First-principles data

Task: estimate the HSE result for C on O's site in amorphous SiO2 (remark: this method failed its lab check; a learned potential made the glass; HSE06 spreads holes too much in silica).
Answer: std. dev. of the +2/+1 charge transition level (above VBM, over sites) 0.41 eV, std. dev. of the +1/0 charge transition level (above VBM, over sites) 0.61 eV, std. dev. of the 0/-1 charge transition level (above VBM, over sites) 0.25 eV and std. dev. of the -1/-2 charge transition level (above VBM, over sites) 0.92 eV

Q: What does r2SCAN shifted to the HSE06 gap give for NaCaP3O9 (P-1)?
A: The n(0) is 1.58, the high-frequency dielectric constant is 2.50, the index of refraction n for 589 nm light is 1.59, the optical anisotropy Δn in the long-wavelength limit is 0.026, the birefringence at a wavelength of 589 nm is 0.027 and the Abbe value is 82.

Q: What does r2SCAN + SOC give for CuScOSe (P4/nmm, no. 129)?
A: The intrinsic Seebeck coefficient at 900 K with DOS scattering is 423 μV/K.

Q: What does SevenNet-l3i5 (machine-learned potential) give for Sc5FePd4 (P4/mmm, no. 123)?
A: The G_H is 17.05 GPa, the Young's modulus (Voigt–Reuss–Hill average) is 48.74 GPa, the elastic tensor component C11 is 141.1 GPa, the elastic tensor component C12 is 97.61 GPa, the elastic tensor component C13 is 103.3 GPa and the elastic tensor component C33 is 152.4 GPa.

Q: What does r²SCAN give for YPd2ZnGa2 (P-3m1) (remark: metallic, and in good metals electrons carry most of the heat)?
A: The electronic heat conductivity λ_e at 300 K by the Wiedemann–Franz–Lorenz law is 29 W m⁻¹ K⁻¹, the Pugh's ratio B/G is 3.94, the longitudinal sound velocity v_L is 4.21 km s⁻¹, the transverse sound velocity is 1.84 km s⁻¹, the mean sound velocity v_m is 2.07 km s⁻¹, the Debye temperature is 237 K and the κ_L,min is 0.65 W m⁻¹ K⁻¹.

Q: What does r2SCAN+rVV10 shifted to the HSE06 gap give for AgTcCl5 (P-1, no. 2)?
A: The calculated absorption onset relative to the band gap is 0.16 eV, the direct optical absorption onset E_onset at 10 μm⁻¹ is 2.37 eV, the direct absorption coefficient at 589 nm is 0.53 per μm and the limiting efficiency of a 0.5-micrometre-thick solar cell based on the direct absorption spectrum is 18.9 %.

Q: What does revPBE+D3 give for EuGa2Se4 (Fddd, no. 70)?
A: The formation energy from the elements is -1.0 eV/atom.

Q: What does r2SCAN + SOC give for n-type conduction in PdSeO3 (C2/m, no. 12) (remark: The undoped crystal's own electrons and holes change the coefficient by 10 μV/K or more up to 10¹⁸ per cm³ at 600 K and up to 10¹⁹ at 900 K, and the second set's often at heavier doping and lower temperature too. Those values hang on the gap, and on giving electrons and holes the same relaxation time. r2SCAN usually makes a gap too narrow. HSE06 gives these bands a gap of 2.18 eV)?
A: The peak thermoelectric power factor per relaxation time at 300 K is 7.9 ×10¹⁰ W/(m K² s), the peak thermoelectric power factor per relaxation time at 600 K is 17 ×10¹⁰ W/(m K² s) and the peak thermoelectric power factor per relaxation time at 900 K is 24 ×10¹⁰ W/(m K² s).

Q: What does r²SCAN give for amorphous Co81Zr19 (remark: a learned potential made the glass)?
A: The harmonic c_V at 500 K is 0.374 J/g·K and the harmonic c_V at 600 K is 0.377 J/g·K.

Q: What does GGA-PBEsol give for Na2SrAsF (P4/mmm, no. 123) (remark: doubtful)?
A: The mean clamped-ion dielectric constant is 10.38 and the orientationally averaged refractive index in the long-wavelength limit is 3.222.

Q: What does r2SCAN+rVV10 give for Fm-3m CsH(100) on P63mc BeO(10-10)?
A: The W_sep is 0.73 J m⁻², the minimum interfacial distance is 1.57 angstrom and the interfacial dipole is -2.80 eV.

Q: What does r²SCAN give for Hf5O2N5 (C2/m, no. 12)?
A: The N(E_F) including spin-orbit coupling is 0.08 per eV per atom and the E_coh with spin-orbit coupling is 7.29 eV/atom.

Task: estimate the r2SCAN+rVV10 result for NH4Al(CO3)(OH)2 (Pnma, no. 62).
Answer: Al rms displacement from equilibrium along a, ⟨u_a²⟩^(1/2), at 298 K 0.074 angstrom, rms displacement u_rms of Al along [010] at T = 298 K 0.115 angstrom, root mean square atomic displacement (Al, ∥ c, 298 K) 0.087 angstrom, C rms displacement from equilibrium along a, ⟨u_a²⟩^(1/2), at 298 K 0.093 angstrom, rms displacement u_rms of C along [010] at T = 298 K 0.120 angstrom and root mean square atomic displacement (C, ∥ c, 298 K) 0.083 angstrom

Q: What does r2SCAN+D4 give for AgSb2Te4 (R-3m, no. 166)?
A: The formation energy from the elements is -0.1 eV/atom.

Q: What does HSE give for B2 RuAl ([111] axis strained uniaxially by -1.5%)?
A: The lowest zone-centre optic mode frequency (negative when imaginary) is 312.9 cm-1.

Task: estimate the r²SCAN result for Sc6Ni5Rh (Cmmm, no. 65).
Answer: B_0 121 GPa

Task: estimate the r²SCAN result for CaPuF6 (Fm-3m).
Answer: modulus of the Pu atomic spin moment with SO coupling 3.34 Bohr magnetons and net spin moment μ_S from a spin-orbit calculation 3.85 μB per formula unit

Task: estimate the r2SCAN shifted to the HSE06 gap result for Bi3NF6 (Pbcm, no. 57).
Answer: n(0) 1.99, high-frequency dielectric constant 3.95, index of refraction n for 589 nm light 2.04, optical anisotropy Δn in the long-wavelength limit 0.074, birefringence at a wavelength of 589 nm 0.085 and Abbe value 28

Q: What does HSE06 + SOC give for n-type conduction in V2O5 (Cmcm, no. 63)?
A: The Seebeck coefficient at 900 K and a carrier concentration of 1e+18 cm⁻³ is -800 μV/K, the Seebeck coefficient at 900 K and a carrier concentration of 1e+19 cm⁻³ is -602 μV/K, the Seebeck coefficient at 900 K and a carrier concentration of 1e+20 cm⁻³ is -403 μV/K and the Seebeck coefficient at 900 K and a carrier concentration of 1e+21 cm⁻³ is -206 μV/K.

Q: What does r²SCAN give for CdSiN2 (R-3m, no. 166) (constrained to the CdCN2 lattice)?
A: The mean distance to the closest neighbouring atom is 1.726 angstrom and the ⟨d⟩ from the Si site to its 2 NNs is 1.557 angstrom.

Q: What does HSE give for Zn3Ta2O8 (C2/c, no. 15)?
A: The formation energy from the elements is -2.3 eV/atom.

Q: What does r²SCAN give for CaTiIr (P4/nmm, no. 129)?
A: The CIELAB lightness L* is 68, the a* is 12, the CIELAB yellow-blue coordinate b* is 1 and the CIELAB chroma C* is 12.

Task: estimate the r²SCAN result for MgZr2Nb (P4/mmm, no. 123).
Answer: unscreened plasma frequency 3.60 eV, root mean square (RMS) electron velocity on the Fermi surface 3.32 ×10⁵ m/s, resistivity–mean free path product (ρλ) 13.7 ×10⁻¹⁶ Ω m², ħω_p,min 3.33 eV, highest plasma frequency ω_p in any direction 3.73 eV and best-axis ρλ 12.5 ×10⁻¹⁶ Ω m²

Task: estimate the r²SCAN result for Cs2Au3Zn3 (R-3m, no. 166).
Answer: calculated band gap 0.0 eV